DFT results

Task: estimate the DFT-HSE06 result for WLu<sub>6</sub>O<sub>12</sub> in R-3.
Answer: calculated minimum direct band gap 4.59 eV, density ρ 9.68 g/cc and energy above the convex hull of competing phases -8 meV atom⁻¹

Task: estimate the r2SCAN+rVV10 with HSE06 band edges result for a Ti<sub>Bi</sub> center in BiSbTe<sub>3</sub> in P2/m (in the growth that favours it most).
Answer: formation energy ΔE<sub>f</sub> with the Fermi level at the center of the bandgap 0.66 eV

Task: estimate the DFT-r2SCAN result for ZnAuNi in Cm.
Answer: DOS at E<sub>F</sub> with SOC 0.40 per eV per atom

Task: estimate the r2SCAN with HSE06 band edges result for a H<sub>i</sub> center in TlKO<sub>2</sub> in R-3m (in the growth that favours it most).
Answer: formation energy ΔE<sub>f</sub> with the Fermi level at the center of the bandgap 0.16 eV

Q: What does MS1 give for a V<sub>O</sub><sup>0</sup> center (site 3 of 5) in Lu<sub>2</sub>Si<sub>2</sub>O<sub>7</sub> in P2<sub>1</sub>/m (44-atom cell, from the pure elements) (remark: doubtful: it includes the strain energy of another functional's geometry)?
A: The energy of formation is 5.56 eV.

Task: estimate the r2SCAN+U+rVV10 result for RbYFeBr6 in C2.
Answer: m*<sub>h</sub>,∥c 20 m_e

Q: What does DFT-r2SCAN give for NbCo6Al5 in Cmmm?
A: The average volume per atom is 12.0 Å³ per atom.

Task: estimate the DFT-r2SCAN result for Sn<sub>3</sub>InMo<sub>2</sub> in Fmm2.
Answer: average volume per atom 20.9 Å³ per atom

Q: What does DFT-HSE06 give for Nb2VAu2 in I4/mmm?
A: The calculated band gap is 0.00 eV.

Q: What does r2SCAN+rVV10 give for InMg<sub>2</sub>Sb<sub>2</sub> in P-3m1?
A: The spectral extent of optical hyperbolicity is 0.00 eV and the interband ε<sub>2</sub> averaged over 800–2500 nm is 11.

Q: What does DFT-HSE06 give for the (010) surface of Co5PdNi6 in Cmmm (15.7 Å film)?
A: The DOS near E<sub>F</sub> (about ±0.2 eV) is 0.209 states/eV per atom and the maximum local spin moment is 2.317 Bohr magnetons.

Q: What does DFT-HSE06 give for RhZnF<sub>6</sub> in R-3?
A: The largest magnitude of the magnetisation integrated over one Rh-centred atomic sphere is 0.63 Bohr magnetons.

Q: What does r2SCAN+rVV10 give for a film of vanadium pentoxide (001) (P2<sub>1</sub>/m) on boron phosphide (111)B (F-43m)?
A: The interface separation energy is 1.53 J/m^2, the shortest nearest-neighbor distance across the interface is 1.32 Å and the interface dipole barrier is 2.14 eV.

When unstrained HgCl2 (Pnma) is measured, the band gap is 4.4 eV.
Q: What does HSE06+D3 give for HgCl<sub>2</sub> in Pnma (+3% biaxial strain in the (100) plane)?
A: The calculated band gap is 4.46 eV.

Task: estimate the DFT-r2SCAN result for a (10-10)-oriented CuLi<sub>2</sub>As surface in P6<sub>3</sub>/mmc (terminated by a half-occupied layer of Cu over Li<sub>2</sub>As).
Answer: work function 3.20 eV

Q: What does DFT-r2SCAN give for InIr<sub>2</sub>Mg<sub>3</sub>La<sub>3</sub> in P-62m?
A: The La 5d partial density of states at the Fermi level per eV per La atom is 0.93, the La 4f partial density of states at the Fermi level per eV per La atom is 0.095, the Ir 5d partial density of states at the Fermi level per eV per Ir atom is 0.32, the In 5s partial density of states at the Fermi level per eV per In atom is 0.013 and the In 5p partial density of states at the Fermi level per eV per In atom is 0.95.

Task: estimate the DFT-r2SCAN result for SnNiGdLi in F-43m.
Answer: energy above the convex hull 0.0 meV atom⁻¹, energy of cohesion 3.95 eV/atom, density ρ 8.02 g/cc and DFT+SOC formation energy -0.574 eV/atom

Q: What does DFT-r2SCAN give for D03 AlV<sub>3</sub>?
A: The enthalpy of formation is -0.28 eV/atom.

Task: estimate the DFT-r2SCAN result for IrMgB in P-6m2.
Answer: unscreened Drude plasma energy 7.02 eV, minimum Drude plasma frequency over polarization directions 6.61 eV, position of the lowest plasmon resonance 2.20 eV, interband absorption edge 0.48 eV, photon-energy span of the clear window above the plasmon 0.00 eV and −ε′/ε″ (633 nm) 1.6

Q: What does r2SCAN + SOC give for VTi<sub>3</sub>GaSe<sub>8</sub> in R3m?
A: The spin-only saturation magnetization μ₀M_s is 0.08 T.

Q: What does r2SCAN+U shifted to the HSE06 gap give for FeRaTeO<sub>6</sub> in P312?
A: The long-wavelength refractive index is 2.16, the ε<sub>∞</sub> is 4.68, the refractive index n (λ = 589 nm) is 2.03, the birefringence Δn at long wavelengths is 0.346, the optical birefringence at 589 nm is 1.166 and the energy at which direct absorption first reaches 1 per micrometre is 1.52 eV.

Task: estimate the DFT-r2SCAN result for MgCu<sub>2</sub>SiSe<sub>4</sub> in Pmn2<sub>1</sub>.
Answer: refractive index for light polarized along the a axis 2.587, n<sub>b</sub> 2.684 and refractive index for polarisation parallel to the c-axis 2.690

Task: estimate the DFT-r2SCAN result for Ag<sub>5</sub>PO<sub>4</sub>Te in P4/nmm.
Answer: energy above the convex hull 0.0 meV atom⁻¹, energy of cohesion 3.83 eV/atom, density ρ 7.02 g/cc and DFT+SOC formation energy -0.970 eV/atom

Task: estimate the r2SCAN with hybrid band edges result for 4H-SiC covered by a-Sc<sub>0.6</sub>Zr<sub>0.4</sub>O<sub>1.7</sub> (remark: a learned potential made the glass).
Answer: VBO (barrier for holes from 4H-SiC into Sc<sub>0.6</sub>Zr<sub>0.4</sub>O<sub>1.7</sub>) 2.188 eV

Q: What does DFT-r2SCAN give for MgAg on 4H-SiC(0001)?
A: The γ<sub>int</sub> is 1.99 J/m^2.

Q: What does r2SCAN+rVV10 give for SeO<sub>2</sub> in Cccm?
A: The shear modulus G is 8 GPa and the Young modulus is 21 GPa.

Q: What does r2SCAN+U give for YbMnO3 in P63cm?
A: The effective density of states in the valence band at 300 K is 6.7e+20 cm^-3, the valence-band separation E<sub>v1</sub> − E<sub>v2</sub> within the VBM spin channel is 0.00 eV and the energy separation between the spin-up and spin-down valence-band maxima is 0.02 eV.

When AlCo2Mn (Fm-3m) is measured, the saturation moment per atom is 1 μB.
Task: estimate the DFT (LDA) result for AlCo<sub>2</sub>Mn in Fm-3m.
Answer: magnetization M 1.01 Bohr magnetons per atom

Q: What does r2SCAN+rVV10 give for C11H14N2O2 in C2/c?
A: The mean Bader charge on carbon atoms is 0.36 e, the mean Bader charge on hydrogen atoms is 0.07 e, the mean Bader charge on oxygen atoms is -1.20 e and the mean Bader charge on nitrogen atoms is -1.34 e.

Task: estimate the optB88-vdW result for WTiS<sub>2</sub>Se<sub>2</sub> in Cm.
Answer: DOS near E<sub>F</sub> (about ±0.2 eV) 0.539 states/eV per atom

Q: What does DFT-r2SCAN give for Ti2InC in R3m?
A: The plasma frequency is 3.49 eV, the root-mean-square Fermi velocity is 4.96 ×10⁵ m/s, the ρ<sub>0</sub> × λ is 20.7 ×10⁻¹⁶ Ω m², the minimum plasma frequency is 1.45 eV, the maximum Drude plasma frequency is 4.15 eV and the ρλ along the most favorable axis is 14.7 ×10⁻¹⁶ Ω m².

Task: estimate the DFT-r2SCAN result for thiospinel Ni2CoS4 in Fd-3m.
Answer: stiffness matrix element C<sub>11</sub> 139 GPa, stiffness matrix element C<sub>12</sub> 62.3 GPa and stiffness matrix element C<sub>44</sub> 49.3 GPa